{"formula": "Sr2ZnO3", "sg": "Pnma", "case": "V on Zn's site", "xc": "r2SCAN with HSE06 band edges", "PL FWHM (300 K, electron capture, initial charge +3) [eV]": 0.73}
{"formula": "Ag7Zn4Al", "sg": "C2/m", "xc": "DFT-r2SCAN", "interband contribution to ε2 at 3 eV": 9.3, "interband contribution to ε2 at 5 eV": 3.3}
{"formula": "Sb2Te2S", "sg": "R-3m", "case": "hole carriers", "xc": "r2SCAN with spin–orbit coupling", "remark": "The undoped crystal's own electrons and holes change the coefficient by 10 μV/K or more up to 10¹⁸ per cm³ at 300 K, up to 10¹⁹ at 600 K and up to 10¹⁹ at 900 K, and the second set's often at heavier doping and lower temperature too. Those values hang on the gap, and on giving electrons and holes the same relaxation time. r2SCAN usually makes a gap too narrow. HSE06 gives these bands a gap of 0.15 eV", "largest ratio of power factor to scattering time at 300 K [×10¹⁰ W/(m K² s)]": 19, "largest ratio of power factor to scattering time at 600 K [×10¹⁰ W/(m K² s)]": 53, "largest ratio of power factor to scattering time at 900 K [×10¹⁰ W/(m K² s)]": 87}
{"formula": "GaNiLa2", "sg": "P2_1/m", "xc": "DFT-r2SCAN", "elastic modulus c11 [GPa]": 92.5, "elastic modulus c12 [GPa]": 38.9, "elastic modulus c13 [GPa]": 50.2, "elastic modulus c22 [GPa]": 101, "elastic modulus c23 [GPa]": 33.7, "elastic modulus c33 [GPa]": 81.7}
{"formula": "wurtzite-stannite MgCu2SiS4", "xc": "DFT-r2SCAN", "total magnetic moment per atom [Bohr magnetons per atom]": 0.00}
{"formula": "P6/mmm SrAg5(0001) on Fm-3m Ag(111)", "xc": "r2SCAN+rVV10", "ideal work of separation [J/m2]": 2.08, "minimum distance across the interface d_min [angstrom]": 2.83, "work function of SrAg5 minus that of Ag [eV]": -0.32}
{"formula": "Rh8Eu3B6", "sg": "Fmmm", "xc": "DFT-r2SCAN", "DOS(EF) [per eV per atom]": 0.53}
{"formula": "(111)-oriented ordered Ta1.5Nb1.5VIr4Ge4 surface", "sg": "P-4", "xc": "DFT-r2SCAN", "remark": "may be polar", "surface energy [J/m2]": 2.39}
{"formula": "Y3BiSe6", "sg": "P21/m", "xc": "r2SCAN+rVV10", "calculated minimum vertical band gap in the presence of SOC [eV]": 1.21}
{"formula": "Ca5Ge2N6", "sg": "C2/c", "xc": "DFT-r2SCAN", "ΔE(VB1–VB2) [eV]": 0.03}
{"formula": "CuMnS2", "sg": "R-3m", "xc": "DFT-r2SCAN", "remark": "doubtful: it relaxed to a cell whose proportions differ from the given one's by over 8%", "average volume per atom [A^3/atom]": 19.2}
{"formula": "zinc-blende Si0.5Ge0.5", "case": "pair made of a Ge vacancy and interstitial F, alloy with ordered site occupancy", "xc": "DFT-HSE06", "remark": "v_Ge–F_i(+1) can rearrange into a lower defect; v_Ge–F_i can rearrange into a lower defect", "charge-state transition level (+1/−1) referenced to the VBM [eV]": 0.08, "charge-state transition level (+1/−1) under the CBM [eV]": 1.01}